Computed values

Li2YScSe2S2 in P2/m was studied in PBE0-1/3 (remark: doubtful: it includes the strain energy of another functional's geometry), where its E_mix (ref. Li2YScSe4 and Li2YScS4, both P2/m) equals 3.874 meV/atom.